Computed values

* YMgZr (Pmmn): r2SCAN energy above the ground-state hull 101 meV/atom, E_coh 3.81 eV atom⁻¹, total density of states (TDOS) at EF 0.77 per eV per atom, Sommerfeld parameter γ from the bare DOS at EF 5.46 mJ/(mol K²), calculated density 4.28 g/cc
* VCoAs (P21/m): r2SCAN energy above the ground-state hull 19 meV/atom, E_coh 4.51 eV atom⁻¹, total density of states (TDOS) at EF 0.15 per eV per atom, Sommerfeld parameter γ from the bare DOS at EF 1.02 mJ/(mol K²), calculated density 7.94 g/cc
* Pa2IrS6 (P21/c): r2SCAN energy above the ground-state hull 0.0 meV/atom, E_coh 5.65 eV atom⁻¹, total density of states (TDOS) at EF 0.28 per eV per atom, Sommerfeld parameter γ from the bare DOS at EF 5.94 mJ/(mol K²), calculated density 7.67 g/cc, heat of formation with spin-orbit effects included -1.483 eV atom⁻¹
* CrNb2Se2S4 (Pm): r²SCAN+rVV10 energy above the ground-state hull 98 meV/atom, E_coh 4.88 eV atom⁻¹, total density of states (TDOS) at EF 0.26 per eV per atom, Sommerfeld parameter γ from the bare DOS at EF 5.49 mJ/(mol K²), calculated density 4.83 g/cc
* TlSc2F7 (Cmmm): r2SCAN CV at 50 K 56 J/(mol K), CV at 100 K 113 J/(mol K), CV at 200 K 183 J/(mol K), CV at 298 K 213 J/(mol K), CV at 600 K 239 J/(mol K), CV at 1000 K 246 J/(mol K)
* Mg2AgGe2 (P4/mbm): r2SCAN energy above the ground-state hull 130 meV/atom, E_coh 2.89 eV atom⁻¹, total density of states (TDOS) at EF 0.29 per eV per atom, Sommerfeld parameter γ from the bare DOS at EF 3.35 mJ/(mol K²), calculated density 5.24 g/cc
* BaTbAgTe3 (Cmcm): r²SCAN+rVV10 vibrational entropy at 50 K 57.6 J/(mol K), vibrational entropy at 100 K 133.8 J/(mol K), vibrational entropy at 200 K 228.6 J/(mol K), vibrational entropy at 298 K 286.8 J/(mol K), vibrational entropy at 600 K 390.6 J/(mol K), vibrational entropy at 1000 K 466.8 J/(mol K)
* Fe2(SeO3)3 (P63/m): r²SCAN+U CV at 50 K 49 J/(mol K), CV at 100 K 119 J/(mol K), CV at 200 K 214 J/(mol K), CV at 298 K 265 J/(mol K), CV at 600 K 321 J/(mol K), CV at 1000 K 339 J/(mol K)